Calculated properties

* Al3BN4 (P3m1): DFT (PBE) unit cell volume (Z = 2) 152.5 Å³
* HfMo2N2 (Immm): hybrid DFT (HSE06) unit cell volume (Z = 2) 117.7 Å³
* FeGa2Se4 (P-42m): DFT (r2SCAN) unit cell volume (Z = 1) 169.7 Å³
* MnAu2Ga (Pmmm): DFT (r2SCAN) unit cell volume (Z = 1) 66.13 Å³, volume per atom 16.53 Å³
* CoSO3·H2O (P21/c): r2SCAN+rVV10 unit cell volume 320.3 Å³, number of atoms in the cell 32
* palmierite-type Ba3Nb2O8 (R-3m): r2SCAN+rVV10 unit cell volume (hexagonal axes) 668.0 Å³, number of formula units Z 3
* Nb11Ni (Immm): SevenNet-0 (machine-learned potential) unit cell volume 425.0 Å³, number of formula units Z 2
* ScInGa2Se6 (Imm2): DFT (r2SCAN) unit cell volume 1007 Å³, number of formula units Z 4